Crystal  Symmetry  System  Functional  Remark  Result
Ba2HgIn  Fm-3m  -  r2SCAN+D4  -  volume per atom 37 Å^3/atom
FrFeBr4  P2_1/c  -  r2SCAN+U+rVV10  -  mean Bader effective charge Q_B of Fr 0.87 e; mean Bader effective charge Q_B of Fe 1.41 e; mean Bader effective charge Q_B of Br -0.57 e
LuPt2B  P6_222  holes  r2SCAN with spin–orbit coupling  The undoped crystal's own electrons and holes change the coefficient by 10 μV/K or more up to 10²¹ per cm³ at 300 K, up to 10²¹ at 600 K and up to 10²¹ at 900 K, and the second set's often at heavier doping and lower temperature too. Those values, of which some even have their sign reversed, hang on the overlap, and on giving electrons and holes the same relaxation time. r2SCAN can close a real gap. HSE06 gives these bands no gap  S at carrier concentration 1e+18 cm⁻³ and T = 600 K 5 μV K⁻¹; S at carrier concentration 1e+19 cm⁻³ and T = 600 K 5 μV K⁻¹; S at carrier concentration 1e+20 cm⁻³ and T = 600 K 10 μV K⁻¹; S at carrier concentration 1e+21 cm⁻³ and T = 600 K 33 μV K⁻¹
KMgP  P4/nmm  -  PBEsol, with HSE06's band energies  -  hole momentum relaxation time 7 fs; μ_h along c (tetragonal, trigonal or hexagonal) 2 cm²/Vs; μ_p along the axis of maximum hole mobility, from full matrix elements 17 cm²/Vs; magnitude of the Seebeck coefficient at a hole concentration of 10¹⁸ cm⁻³ in that model 580 μV K⁻¹; density of states effective mass m*_d of holes from HSE06 bands 2.10 m0; μ_e ⊥ c (tetragonal, trigonal or hexagonal) 230 cm²/Vs
Cu3VTe3Se  R3m  -  r²SCAN  -  calculated minimum direct band gap 1.08 eV
SrMnF5  C2/c  -  HSE06  -  max. abs. magnetic moment per Mn atom (within atomic spheres) 3.26 μ_B
RhNb3Te6  P6322  -  r²SCAN  -  ⟨ε_2^inter⟩ (800–2500 nm) 19
BiZnFeO5  P21/c  -  HSE06  -  calculated VBM–CBM gap 1.6 eV
KCrUO6  P2_1/c  -  r2SCAN+U shifted to the HSE06 gap  -  static index of refraction (electronic only) 1.95; high-frequency dielectric constant 3.80; 589 nm refractive index 2.01; double refraction at long wavelengths 0.113; optical birefringence at 589 nm 0.101; Abbe number V_d 20
amorphous Si4O5N2  -  interstitial H, mean over sites  HSE06  this method failed its lab check in oxides; a learned potential made the glass; HSE06 spreads holes too much in silica  (+1/-1) transition level above the valence band 2.98 eV; (+1/-1) transition level below the conduction band 2.47 eV
Na6WP4  P6_3mc  -  r2SCAN with spin–orbit coupling  The undoped crystal's own electrons and holes change the coefficient by 10 μV/K or more up to 10¹⁸ per cm³ at 900 K, and the second set's often at heavier doping and lower temperature too. Those values hang on the gap, and on giving electrons and holes the same relaxation time. r2SCAN usually makes a gap too narrow. HSE06 gives these bands a gap of 1.80 eV  conductivity-to-relaxation-time ratio (undoped, a direction, 900 K) 0.0012 ×10¹⁸ per Ω m s; intrinsic c-axis conductivity per unit relaxation time (σ_c/τ) at T = 900 K 0.0032 ×10¹⁸ per Ω m s
BaRu2P2  I4/mmm  (103) surface, ending in Ru over BaP2  r²SCAN  -  surface energy per unit area 1.3 J/m2
Ba5Ca  P4/mmm  -  r²SCAN  -  current spin polarisation P 25 %
Mg2Nb2O7  C2/m  electrons  r2SCAN with spin–orbit coupling  -  peak relaxation-time-normalized power factor at 300 K 6.3 ×10¹⁰ W/(m K² s); peak relaxation-time-normalized power factor at 600 K 12 ×10¹⁰ W/(m K² s); peak relaxation-time-normalized power factor at 900 K 15 ×10¹⁰ W/(m K² s)
La5Sn  Cmmm  -  r²SCAN  -  calculated VBM–CBM gap 0.0 eV
Ra3Lu4O9  R-3m  -  r²SCAN  -  magnetization M 0.0 μB per atom
LaNi4Si  Cmmm  -  r²SCAN  -  Si rms displacement from equilibrium along a, ⟨u_a²⟩^(1/2), at 298 K 0.080 angstrom; rms displacement of Si along the b axis at 298 K 0.075 angstrom; r.m.s. amplitude of thermal vibration of Si along the c-axis at T = 298 K 0.067 angstrom
Ti8Pt7Al15  Imm2  -  r²SCAN  -  magnetization M 0.0 μB per atom
LiY3Si2O8F2  C2/c  -  r²SCAN  -  E_hull 0.0 meV atom⁻¹; cohesive energy 6.59 eV/atom; crystal density 4.36 g/cm3
Al5Sb2As3  Cm  -  r2SCAN+D3(BJ)+SOC  -  calculated VBM–CBM gap 1.2 eV
Cs2YPuS4  P2/m  -  HSE06  -  calculated VBM–CBM gap 1.9 eV
TiO(SO4)  C2/c  (010) surface, ending in 2 O over 2 O and Ti  r²SCAN  -  outward displacement of the outermost O atoms relative to the slab centre 0.13 angstrom
Ti2NbMo  Cmcm  -  r²SCAN  -  n(Ti 3d) per atom summed over filled states 2.8; E_F-referenced center of mass of the occupied Ti 3d partial DOS -1.39 eV; n(Nb 4d) per atom summed over filled states 4.4; E_F-referenced center of mass of the occupied Nb 4d partial DOS -1.67 eV; n(Mo 4d) per atom summed over filled states 5.4; E_F-referenced center of mass of the occupied Mo 4d partial DOS -1.96 eV
Sr2PtAlO6  P-1  -  r²SCAN  -  ⟨ε_2^inter⟩ (800–2500 nm) 0.30